Simulation summary

| compound | space group | method | remark | result |
|---|---|---|---|---|
| MnV3O6F2 | #38 | PBE+U | - | volume of the unit cell 522.7 Å³; number of atoms in the cell 48 |
| CrVI4 | #2 | r2SCAN+U+rVV10 | - | unit cell volume 396.4 Å³; number of formula units Z 2; volume per atom 33.03 Å³ |
| Al5As2P3 | R3m | PET-MAD-S 1.6+D3(BJ) (machine-learned potential) | - | cell volume (hexagonal axes) 634.4 Å³; number of formula units Z 3 |
| Ag4SO | #215 | BLYP | - | cell volume V 144.7 Å³; number of formula units Z 1 |
| NaAuPb | #69 | DFT-r2SCAN | - | unit cell volume 587.5 Å³; number of atoms in the cell 24; volume per atom 24.48 Å³ |
| WTiN | #31 | DFT-r2SCAN | - | cell volume V (Z = 2) 72.00 Å³ |
| BiAl2AsO6 | P-1 | r2SCAN+rVV10 | - | unit-cell volume 261.4 Å³; number of atoms in the cell 20 |
| PbCd3SeS3 | #8 | DFT-HSE06 | - | unit cell volume (16 atoms) 437.9 Å³ |
| LaCo8Si5 | #140 | DFT-r2SCAN | - | unit-cell volume (Z = 4) 698.9 Å³ |
| Ba2In2Ta2O9 | P-3m1 | DFT-r2SCAN | - | conventional cell volume 209.8 Å³; number of formula units Z 1 |
| MgScCu3Ag | R3m | DFT-r2SCAN | - | unit cell volume (hexagonal axes, 18 atoms) 279.1 Å³; volume per atom 15.51 Å³ |
| Rb3K3TeS2Se3 | #146 | vdW-DF3-opt1 | - | cell volume (hexagonal axes, 36 atoms) 1262 Å³ |
| ZnSc2S4 | #227 | DFT-r2SCAN | - | unit cell volume 1155 Å³; number of formula units Z 8 |
| K3Pt2S4 | #63 | r2SCAN+rVV10 | - | cell volume (36 atoms) 945.4 Å³ |
| Sc3FeRh2 | #123 | TM | - | unit cell volume 95.54 Å³; number of formula units Z 1; volume per atom 15.92 Å³ |
| Mg2HgCdS4 | #121 | DFT-r2SCAN | - | unit-cell volume (16 atoms) 385.9 Å³; volume per atom 24.12 Å³ |
| NiIn3V4O16 | #2 | r2SCAN+U | - | unit cell volume (24 atoms) 309.8 Å³ |
| Al3BN2Sb2 | #8 | DFT-HSE06 | - | unit cell volume 253.4 Å³; number of atoms in the cell 16 |
| Sn4HgS5 | #166 | MACE-MPA-0 (machine-learned potential) | - | volume of the unit cell (hexagonal axes) 726.9 Å³; number of atoms in the cell 30 |
| In3GaAs4 | #160 | DFT-PBEsol | - | unit cell volume (hexagonal axes) 644.7 Å³; number of formula units Z 3 |
| TlFeSe2 | C2/m | DFT-r2SCAN | not the ground state; doubtful | volume of the unit cell (16 atoms) 392.3 Å³; volume per atom 24.52 Å³ |
| Na6CrCl8 | #139 | r2SCAN+U | - | cell volume (Z = 2) 694.2 Å³ |
| Mo6CuAl | #200 | DFT (LDA) | - | cell volume 114.6 Å³; number of atoms in the cell 8 |
| vanadium(IV) selenide | #136 | N12 | - | unit-cell volume 115.2 Å³; number of atoms in the cell 6 |
| Cs2CoO2 | I4/mmm | r2SCAN+rVV10 | - | conventional cell volume (10 atoms) 259.6 Å³ |
| C5H7N11O6 | #2 | rVV10 | - | volume of the unit cell (Z = 2) 568.2 Å³ |
| BaAu2 | #191 | DFT-PBE | - | cell volume V 87.36 Å³; number of atoms in the cell 3 |
| ScAlP | #129 | r2SCAN+rVV10 | - | conventional cell volume 103.0 Å³; number of formula units Z 2; volume per atom 17.17 Å³ |
| TlCrF3 | #140 | DFT-r2SCAN | - | unit-cell volume (Z = 4) 306.4 Å³ |
| K4Fe13O21 | #12 | r2SCAN+U | - | unit-cell volume 958.4 Å³; number of atoms in the cell 76; volume per atom 12.61 Å³ |
| HgCdS2 | #15 | r2SCAN+rVV10 | - | volume of the unit cell 370.6 Å³; number of formula units Z 4; volume per atom 23.16 Å³ |
| C4H10N2O4 | #56 | r2SCAN+D3(BJ) | - | unit cell volume (80 atoms) 665.1 Å³ |